formula  symmetry  functional  result
CeP2Se6  P42/m, No. 84  r²SCAN+rVV10  electron m* (∥ c) 14 m₀
CuLaBr4  C2/c, No. 15  r²SCAN+rVV10  electron effective mass at 15° from the normal to the ab plane 49 m₀
Rb2Ga4O7  P-31m  r2SCAN  me* in the ab plane 0.29 m₀; electron m* (∥ c) 0.32 m₀
U2CeTl3Te6  C2/m, No. 12  r²SCAN+rVV10  electron effective mass along the b axis 22 m₀; me* at 20° from a 30 m₀
GaFeBi2O6  Cm, No. 8  r²SCAN+U  electron effective mass along the b axis 0.40 m₀; electron effective mass perpendicular to the ab plane 0.42 m₀; electron effective mass along a 0.46 m₀
C12H14O6  P21/c, No. 14  r²SCAN+rVV10  effective electron mass at 4° to the c direction 0.98 m₀; me* at 4° from the (100) plane normal 28 m₀
CoBO3  R-3c  r²SCAN+U  me* in the ab plane 1.8 m₀; electron m* (∥ c) 1.8 m₀
Ge2MoF8  P-1, No. 2  r²SCAN+U+rVV10  electron effective mass at 4° from [110] 5.3 m₀; electron effective mass at 7° from the normal to the ab plane 8.6 m₀; electron effective mass at 6° from [1−10] 30 m₀
TaCoSr4O8  Cmmm, No. 65  r²SCAN+U  electron effective mass along a 0.48 m₀; electron m* (∥ c) 0.48 m₀
InNaAs  C2/m, No. 12  r²SCAN+rVV10  electron effective mass along the b axis 0.12 m₀; electron effective mass at 9° from [10−1] 0.17 m₀; electron effective mass at 23° from the normal to the ab plane 0.39 m₀
NiFeZr2Sb2  R3m, No. 160  r2SCAN  me* in the ab plane 1.1 m₀; electron m* (∥ c) 1.4 m₀
CuTa2O6 (copper(II) tantalate)  Immm, No. 71  r2SCAN  electron effective mass along a 1.0 m₀; electron effective mass along the b axis 1.5 m₀; electron m* (∥ c) 3.2 m₀
C8H23Cl2N3V  Cc, No. 9  r²SCAN+rVV10  electron m* (∥ c) 10 m₀
PdClF2  P1, No. 1  r2SCAN  electron effective mass at 5° from [011] 1.4 m₀; me* at 8° from the (100) plane normal 6.2 m₀; electron effective mass at 8° from [01−1] 28 m₀
GaBa3O4F  I4/mcm, No. 140  r2SCAN  me* in the ab plane 1.1 m₀; electron m* (∥ c) 0.68 m₀
Nd(HSeO3)(SeO3)·2H2O  P212121, No. 19  r²SCAN+rVV10  electron effective mass along the b axis 3.5 m₀; electron effective mass along a 3.9 m₀; electron m* (∥ c) 4.9 m₀